neptunium cobalt germanide (NpCo2Ge2) in I4/mmm; PBEsol+SOC (remark: other calculations of this phase find no net moment); total spin moment 3.54 μB/formula unit
FeNbSb half-Heusler; PBEsol; magnetic moment per formula unit 0.00 μB
Mn2Ga in I4/mmm; r²SCAN; magnetic moment 0.00 μB per formula unit
MnFe3O5 in Cmcm; r2SCAN+U (remark: the magnetic order is undecided); total spin moment per formula unit 0.00 μB
yttrium bismuth telluride (Y3Bi2Te) in Immm; r2SCAN+rVV10; magnetic moment 0.00 μB/formula unit
Heusler MnNi2Sb in Fm-3m; WC; net magnetic moment 3.84 μB per formula unit
potassium yttrium zirconium oxide (KYZrO4) in P-421m; r²SCAN; total magnetic moment per formula unit 0.00 μB
Ta-Mo-Sn compound TaMoSn in P4/nmm; r²SCAN; magnetic moment per formula unit 0.00 μB
magnesium phosphide (MgP4) in P21/c; r2SCAN+rVV10; magnetic moment 0.00 μB per formula unit
FGdSe in P4/nmm; HSE06 (remark: other calculations of this phase find no net moment); magnetic moment 7.00 μB per formula unit
rubidium cobalt oxide (Rb5Co2O7) in Cmce; r2SCAN+U; total spin moment 0.00 μB per formula unit
nickel antimonide (Ni2Sb3) in R-3c; r²SCAN; total magnetic moment 0.00 μB per formula unit
Cs2PbO3 in Cmcm; r²SCAN; total magnetic moment 0.00 μB/formula unit
As2BTl in I-42d; r²SCAN; magnetic moment 0.00 μB/formula unit
yttrium bismuth iridium oxide (Y6Bi17IrO36) in P1; r²SCAN; total magnetic moment 0.00 μB per formula unit
Rh-V-Ga compound Rh2VGa in P4/mmm; r²SCAN; magnetic moment per formula unit 0.00 μB
Fe-Co compound Fe6Co in R-3m; BEEF-vdW; total magnetic moment per formula unit 16.11 μB
GeS2 in Fdd2; HSE06; total magnetic moment per formula unit 0.00 μB
Ca2GeI2Sr in C2/m; r2SCAN+rVV10; magnetic moment per formula unit 0.00 μB
manganese rhodium nitride (Mn2RhN) in R-3m; r²SCAN; net moment per formula unit 0.00 μB
NbMo4Co in F-43m; LDA (remark: not the ground state); total magnetic moment 1.42 μB per formula unit
Y-Th compound YTh5 in P-3m1; LDA; magnetic moment 0.00 μB/formula unit
rubidium technetium fluoride (RbTcF5) in C2/c; r2SCAN+rVV10; total magnetic moment per formula unit 0.00 μB
MgCu2-type V2Zr; optB86b-vdW; total magnetic moment 0.00 μB/formula unit